r2SCAN gives Ta4Mo3 (space group I4/mmm, tetragonal) a ΔEf of -0.2 eV/atom.

SevenNet-l3i5 (machine-learned potential) predicts that NiV2S4 (space group C2/m, monoclinic) has a ΔEf of -0.8 eV/atom.

PBEsol predicts that NbPtSi (space group P4/nmm, tetragonal) has a ΔEf of -0.7 eV/atom.

HSE06 gives MnFe6Pt2Ni (space group P4mm, tetragonal) (remark: doubtful) a ΔEf of -0.2 eV/atom.

SCAN gives Ag2PtI3Br (space group Amm2) a ΔEf of -0.2 eV/atom.

r2SCAN gives Mg2CoIr5B2 (space group P4/mbm, tetragonal) a ΔEf of -0.4 eV/atom.

PET-OMat-S (machine-learned potential) gives Cu5Co2PtNi6 (space group Cm, monoclinic) a ΔEf of 0.0 eV/atom.

r2SCAN predicts that FeAl3Si2 (space group I4cm, tetragonal) has a ΔEf of -0.1 eV/atom.

HSE06 predicts that NiCo4Pd (space group P2/m, monoclinic) has a ΔEf of -0.2 eV/atom.

r2SCAN gives Zr2IrAs (space group P2_1/m, monoclinic) a ΔEf of -1.1 eV/atom.

r2SCAN+rVV10 gives Mo3Se2S2Te2 (space group Cm, monoclinic) a ΔEf of -0.7 eV/atom.

r2SCAN gives BaCa2Ga2Al2 (space group R-3m, rhombohedral) a ΔEf of -0.4 eV/atom.